DFT results

With r²SCAN+rVV10, we obtain for C$_{26}$H$_{36}$N$_{2}$O$_{2}$ (space group P$\bar{1}$) an electron m* at 11° relative to [110] of 4.0 m₀, an effective mass of electrons at an angle of 22° to the normal of the (100) plane of 7.0 m₀ and an effective electron mass at 4° to the ab-plane normal of 38 m₀.
With r²SCAN+rVV10, we obtain for FH$_{3}$O (space group Pnma) an electron effective mass m$_{e}$* along the b direction of 0.52 m₀, an electron effective mass along c of 0.54 m₀ and an effective mass of electrons along the crystallographic a axis of 0.56 m₀.
Calculations on Cd$_{2}$Cs$_{3}$F$_{7}$ (space group I4/mmm) with r²SCAN yield an in-plane (ab) electron effective mass of 0.47 m₀ and an electron effective mass along c of 0.59 m₀.
Calculations on H$_{5}$NbSr (space group Pnnm) with r²SCAN yield an effective mass of electrons along the crystallographic a axis of 0.10 m₀, an electron effective mass along c of 0.96 m₀ and an electron effective mass m$_{e}$* along the b direction of 27 m₀.
Calculations on 6H-PbI2 (space group P3m1) with r²SCAN+rVV10 yield an in-plane (ab) electron effective mass of 0.27 m₀ and an electron effective mass along c of 2.3 m₀.
With r²SCAN+rVV10, we obtain for K$_{3}$S$_{6}$Tl$_{2}$U (space group P$\bar{1}$) an effective mass of electrons along the crystallographic a axis of 1.9 m₀.
With r²SCAN+rVV10, we obtain for C14H20Se4 (space group P21/c) a m$_{e}$* along [101] of 1.4 m₀, an electron effective mass m$_{e}$* along the b direction of 6.9 m₀ and an effective mass of electrons at an angle of 24° to the normal of the (100) plane of 8.2 m₀.
Calculations on neodymium oxytungstate (Nd$_{2}$WO$_{6}$) (space group P2$_{1}$2$_{1}$2$_{1}$) with r²SCAN yield an effective mass of electrons along the crystallographic a axis of 3.3 m₀, an electron effective mass m$_{e}$* along the b direction of 16 m₀ and an electron effective mass along c of 28 m₀.